Calculations on AgB2S4O16 in P-1, no. 2 with r²SCAN yield an isochoric heat capacity (50 K) of 71 J/(mol K), an isochoric heat capacity (100 K) of 140 J/(mol K), an isochoric heat capacity (200 K) of 251 J/(mol K), an isochoric heat capacity (298 K) of 334 J/(mol K), an isochoric heat capacity (600 K) of 472 J/(mol K) and an isochoric heat capacity (1000 K) of 531 J/(mol K).
With r2SCAN+rVV10, we obtain for C3H4KN7O in P21 a vibrational entropy (50 K) of 24 J/(mol K), a vibrational entropy (100 K) of 72 J/(mol K), a vibrational entropy (200 K) of 150 J/(mol K), a vibrational entropy (298 K) of 211 J/(mol K), a vibrational entropy (600 K) of 368 J/(mol K) and a vibrational entropy (1000 K) of 523 J/(mol K).